Compound	Space group	Theory	Result
Zr2Ti4Ga3N3	C2/c	DFT-r2SCAN	nearest neighbours (Ti–N) 2.06 Å; nearest neighbours (Zr–N) 2.29 Å; nearest neighbours (Ga–Ga) 2.71 Å
monoclinic Y<sub>3</sub>Ir<sub>2</sub>Sn<sub>4</sub>	C2/m	DFT-r2SCAN	nearest neighbours (Ir–Sn) 2.64 Å; nearest neighbours (Y–Ir) 2.96 Å; nearest neighbours (Y–Sn) 3.12 Å
tetragonal LaEuIr<sub>2</sub>B<sub>2</sub>N<sub>2</sub>	P4mm	DFT-r2SCAN	nearest neighbours (B–N) 1.46 Å; nearest neighbours (Ir–B) 2.23 Å; nearest neighbours (Eu–N) 2.47 Å; nearest neighbours (La–N) 2.48 Å
monoclinic PbPdPaSe<sub>3</sub>	P2<sub>1</sub>/m	r2SCAN+rVV10	nearest neighbours (Pd–Se) 2.53 Å; nearest neighbours (Pa–Se) 2.80 Å; nearest neighbours (Pb–Se) 2.98 Å
tetragonal Ca<sub>2</sub>Pd<sub>3</sub>AgGe<sub>4</sub>	P-4m2	DFT-r2SCAN	nearest neighbours (Pd–Ge) 2.45 Å; nearest neighbours (Ag–Ge) 2.57 Å; nearest neighbours (Ca–Ge) 3.29 Å
Nb3CrRu2	P4/mmm	DFT-r2SCAN	nearest neighbours (Nb–Cr) 2.66 Å; nearest neighbours (Nb–Ru) 2.71 Å
RbCeMnO4	Imma	r2SCAN+U	nearest neighbours (Mn–O) 1.93 Å; nearest neighbours (Ce–O) 2.16 Å; nearest neighbours (Rb–O) 2.51 Å
CsKSeO3	P-3m1	DFT-r2SCAN	nearest neighbours (Se–O) 1.70 Å; nearest neighbours (K–O) 2.73 Å; nearest neighbours (Cs–O) 3.21 Å
monoclinic KTl<sub>2</sub>GaI<sub>4</sub>	P2/m	r2SCAN+rVV10	nearest neighbours (Ga–I) 3.34 Å; nearest neighbours (K–I) 3.42 Å; nearest neighbours (Tl–I) 3.45 Å
hexagonal Zr<sub>4</sub>AlSnC<sub>2</sub>	P-6m2	DFT-r2SCAN	nearest neighbours (Zr–C) 2.30 Å; nearest neighbours (Zr–Al) 3.05 Å; nearest neighbours (Zr–Sn) 3.11 Å
rhombohedral K<sub>3</sub>Tl<sub>3</sub>NiBr<sub>8</sub>	R-3m	r2SCAN+U+rVV10	nearest neighbours (Ni–Br) 2.62 Å; nearest neighbours (K–Br) 3.20 Å; nearest neighbours (Tl–Br) 3.27 Å
hexagonal Hf<sub>4</sub>ZnC<sub>2</sub>Sb	P-6m2	DFT-r2SCAN	nearest neighbours (Hf–C) 2.28 Å; nearest neighbours (Hf–Zn) 2.95 Å; nearest neighbours (Hf–Sb) 3.00 Å